Computed values

At the r2SCAN+rVV10 level, Rb2AgEuCl6 [Fm-3m] shows a net magnetic moment of 0.60 μB per atom.

At the r2SCAN level, PaVO4F [C2/m] shows a net magnetic moment of 0.00 μB per atom.